Calculated properties

| Crystal | Space group | Functional | Result |
|---|---|---|---|
| GaTiV2O6 | R3 | r2SCAN + spin-orbit coupling | m_orb(Ti) for M ∥ c -0.001 Bohr magnetons; titanium orbital moment m_orb for S ∥ a -0.003 Bohr magnetons |
| trigonal CrCaLiF₆ | P312, trigonal | r2SCAN + spin-orbit coupling | m_orb(Cr) for M ∥ c -0.026 Bohr magnetons; μ_orb of Cr (spins ∥ [1 −1 0]) -0.026 Bohr magnetons |
| monoclinic TiZrI₆ | C2/m, monoclinic | r2SCAN + spin-orbit coupling | orbital magnetic moment of titanium with spins along the b axis 0.001 Bohr magnetons |
| tetragonal VFeAsO₆ | P4₂nm, tetragonal | r2SCAN + spin-orbit coupling | m_orb(V) for M ∥ c -0.014 Bohr magnetons; vanadium orbital moment m_orb for S ∥ a -0.013 Bohr magnetons |